Simulation summary

NaFe3O5 (Pnnm) by r2SCAN+U -> energy above the hull (EAH) 17 meV atom⁻¹, density 4.61 g/cm³